DFT results

the study of a defect (r2SCAN, along one configuration coordinate) predicts that the point defect P_{S} in AgAl₂GaS₅ (space group P2₁, #4) has an acceptor emission bandwidth at RT of 0.32 eV and a Huang–Rhys parameter S of the defect center of 8.4.